Simulation summary

crystal & symmetry & case & functional & result \\
\hline
SbS$_2$ & C2/m, monoclinic & - & r²SCAN+rVV10 & static permittivity 91 \\
Rb$_3$AuPb$_2$Sn$_2$ & Pmmn, orthorhombic & - & r²SCAN+rVV10 & energy of formation -0.4 eV per atom \\
hcp rhenium & P6$_3$/mmc, hexagonal & -1.2% (0001) biaxial strain & GGA-PBEsol & resistivity times mean free path, ρλ (along c) 4.361 10⁻¹⁶ Ω m²; energy relative to the unstrained cell 11.04 meV/atom; mean in-plane stress, positive in tension -10.52 GPa \\
ZrPtGe & F-43m & -3% uniaxial strain along [110] & GGA-PBE & energy relative to the unstrained cell 9.418 meV/atom; uniaxial stress, positive in tension -4.935 GPa \\